DFT results

vdW-DF-cx gives Ag1 K1 Rb1 Sb1 (#40) a ΔE_mix vs. Cmcm Rb2AgSb and Cmcm K2AgSb of 4.981 meV/atom.